DFT results

## C12H14N4O8P2 [P-1, triclinic]
r2SCAN+rVV10 results
energy above the hull (EAH): 218 meV/atom
atomization energy per atom: 4.95 eV per atom
crystallographic density Dx: 1.68 g cm⁻³